{"formula": "MnAg2SiSe4", "sg": "Pmn2_1, orthorhombic", "xc": "HSE", "calculated band gap [eV]": 2.01}